DFT results

[r²SCAN+rVV10] Gd3LaO4Br4 (space group Amm2, #38): valence band DOS mass = 3.2 m_e, valence band effective density of states Nv at 300 K = 1.5e+20 cm⁻³, ΔE to next VB (same spin) = 0.01 eV
[r²SCAN+rVV10] ZrGeTeSe3 (space group Cmc21, #36): valence band DOS mass = 0.69 m_e, valence band effective density of states Nv at 300 K = 1.4e+19 cm⁻³, splitting of the top two valence bands = 0.48 eV
[r²SCAN+rVV10] SnPbS2 (space group Pmc21, #26): valence band DOS mass = 0.66 m_e, valence band effective density of states Nv at 300 K = 1.4e+19 cm⁻³, splitting of the top two valence bands = 0.19 eV
[r²SCAN+rVV10] In2ZnSeS3 (space group P2/m, #10): valence band DOS mass = 1.2 m_e, valence band effective density of states Nv at 300 K = 3.5e+19 cm⁻³, splitting of the top two valence bands = 0.01 eV
[r²SCAN+rVV10] ZnCd5Br12 (space group C2/m, #12): valence band DOS mass = 9.8 m_e, valence band effective density of states Nv at 300 K = 7.7e+20 cm⁻³, splitting of the top two valence bands = 0.00 eV